With r2SCAN meta-GGA, we obtain for wolframite-type ScNbO4 in P2/c a volume of the unit cell of 139.7 Å³ and a number of formula units Z of 2.

Calculations on NASICON-type SrZr₄(PO₄)₆ with r2SCAN meta-GGA yield a volume of the unit cell (hexagonal axes, Z = 3) of 1551 Å³.

Calculations on Ga₂AlInP₃As in Cm with BLYP+D3(BJ) yield a unit cell volume of 360.2 Å³, a number of formula units Z of 2 and a volume per atom of 22.51 Å³.

With HSE06 hybrid DFT, we obtain for LaLuCu₂O₄ in P3̄m1 a unit cell volume of 131.8 Å³, a number of atoms in the cell of 8 and a volume per atom of 16.48 Å³.

With r2SCAN meta-GGA, we obtain for Ba₂PdPt₃Sn₄ in P4̄m2 a unit cell volume of 242.9 Å³ and a number of formula units Z of 1.

Calculations on L11 CuPt in R3̄m with PET-MAD-S 1.6 (machine-learned potential) yield a volume of the conventional unit cell (hexagonal axes) of 81.62 Å³ and a number of formula units Z of 3.

Calculations on InSb₃Se₂Te₄ in Cm with PBE+D3(BJ) yield a cell volume (Z = 2) of 590.7 Å³.

Calculations on ArSe₂ in P2 with r²SCAN+rVV10 yield a unit cell volume (Z = 3) of 311.1 Å³ and a volume per atom of 34.57 Å³.

Calculations on 1T-HfS₂ with rVV10 yield a cell volume of 68.14 Å³, a number of formula units Z of 1 and a volume per atom of 22.71 Å³.

Calculations on ScHfIrCo in F4̄3m with DFT (PBEsol) yield a unit cell volume (16 atoms) of 255.1 Å³.

With HSE06 hybrid DFT, we obtain for Cu₂SnTe₃ in Imm2 a unit-cell volume (12 atoms) of 348.0 Å³ and a volume per atom of 29.00 Å³.

With DFT (PBEsol), we obtain for Mg₅Ag₆Pb in Immm a unit cell volume (Z = 2) of 444.1 Å³.

Calculations on CaYZn₂Ga₂ in P3̄m1 with SevenNet-l3i5 (machine-learned potential) yield a unit cell volume of 127.5 Å³, a number of atoms in the cell of 6 and a volume per atom of 21.26 Å³.

With r²SCAN+rVV10, we obtain for K₃InP₂ in Ibam a unit cell volume (24 atoms) of 739.0 Å³.

With r²SCAN+rVV10, we obtain for ScPTe in Pmmn a cell volume of 135.1 Å³ and a number of formula units Z of 2.

Calculations on GdAg7CdSn3Te4Se8 in P1 with r²SCAN+rVV10 yield a cell volume V of 685.9 Å³, a number of formula units Z of 1 and a volume per atom of 28.58 Å³.

With r2SCAN meta-GGA, we obtain for NaSc₅Ti₂VN₉ in P3m1 a unit-cell volume (Z = 1) of 194.6 Å³ and a volume per atom of 10.81 Å³.

With DFT (PBE), we obtain for ordered GaP₀.₅As₀.₅ in Cm a volume of the conventional unit cell of 355.6 Å³, a number of atoms in the cell of 16 and a volume per atom of 22.23 Å³.

Calculations on KBaHgSb in F4̄3m with DFT (PBEsol) yield a unit-cell volume (Z = 4) of 545.9 Å³ and a volume per atom of 34.12 Å³.

With DFT (PBEsol), we obtain for GeSi₄C₅ in R3m a cell volume V (hexagonal axes) of 321.7 Å³, a number of formula units Z of 3 and a volume per atom of 10.72 Å³.

Calculations on Mn9Ge in P4/m with r2SCAN meta-GGA yield a cell volume V of 143.0 Å³ and a number of atoms in the cell of 10.

Calculations on 1T-HfSe₂ in P3̄m1 with r²SCAN+rVV10 yield a cell volume V (Z = 1) of 75.65 Å³ and a volume per atom of 25.22 Å³.

Calculations on IrAgO₃ in Fd3̄m with MACE-MPA-0 (machine-learned potential) yield a unit-cell volume (Z = 16) of 1042 Å³.

With DFT (PBEsol), we obtain for Pb₃Si₃N₈ in R3 a volume of the conventional unit cell (hexagonal axes) of 537.9 Å³, a number of atoms in the cell of 42 and a volume per atom of 12.81 Å³.

With r²SCAN+SOC, we obtain for TaNb in I41/amd a conventional cell volume of 144.2 Å³, a number of atoms in the cell of 8 and a volume per atom of 18.02 Å³.

With DFT (PBE), we obtain for FePd₃ in Pmmm a unit cell volume of 58.67 Å³, a number of atoms in the cell of 4 and a volume per atom of 14.67 Å³.

With r²SCAN+U, we obtain for Zn₂NiO₄ in Imma a unit cell volume (Z = 4) of 283.4 Å³.

With HSE06 hybrid DFT, we obtain for Mg2HfO4 in P4122 a cell volume (Z = 4) of 327.3 Å³.

Calculations on Li₂HfI₆ in R3̄ with HSE06+D3 yield a unit cell volume (hexagonal axes, 27 atoms) of 943.1 Å³.

With r²SCAN+U, we obtain for Fe2Cr2O3F6 in R-3c a cell volume V (hexagonal axes, Z = 6) of 939.9 Å³.

With DFT (PBEsol), we obtain for PrBi2O4I in P4/mmm a unit cell volume (8 atoms) of 148.1 Å³.

With PET-OMat-S (machine-learned potential), we obtain for MnAgZnIn in P4mm (remark: doubtful: it relaxed to a cell whose proportions differ from the given one's by over 8%) a volume of the unit cell of 67.88 Å³ and a number of formula units Z of 1.